Simulation summary

Crystal, Symmetry, System, Theory, Remark, Result
NaMg3AlMo5O20, "P-1, No. 2", -, r2SCAN, -, energy above the convex hull 0.0 meV/atom; cohesive energy per atom 5.62 eV/atom; density ρ 3.75 g/cm³
C13H15ClINO2, "P-1, No. 2", -, r²SCAN+rVV10, -, computed band gap Eg 1.77 eV
YMgCuGa, "F-43m, No. 216", -, r2SCAN, -, volume-normalised absorption cross-section of a small spherical particle in water over 400–700 nm 14 μm²/μm³; volume-normalised absorption cross-section of a small spherical particle in water over 700–1350 nm 6.6 μm²/μm³
Zr3Pd4Bi4, "I-42m, No. 121", CB electrons, HSE06+SOC, -, "Seebeck coefficient (1e+18 cm⁻³ doping, 900 K) -174 uV/K; Seebeck coefficient (1e+19 cm⁻³ doping, 900 K) -330 uV/K; Seebeck coefficient (1e+20 cm⁻³ doping, 900 K) -235 uV/K; Seebeck coefficient (1e+21 cm⁻³ doping, 900 K) -121 uV/K"
Y2AuGa, "Amm2, No. 38", -, r2SCAN, -, reflectivity for light of wavelength 450 nm 42 %; reflectivity for light of wavelength 550 nm 58 %; reflectivity for light of wavelength 633 nm 53 %; reflectivity for light of wavelength 650 nm 53 %
HfRh6In5, "Cmmm, No. 65", -, r2SCAN, -, elastic constant C44 91.9 GPa; elastic constant C55 86.7 GPa; elastic constant C66 81.3 GPa
Rb4IrO4, I4/m, "(100) surface, 8.2 Å film", r2SCAN, not the ground state, surface electron affinity 1.03 eV
Rb3OsBr2F6, "P-3m1, No. 164", -, r2SCAN, -, ΔE to next VB (same spin) 0.00 eV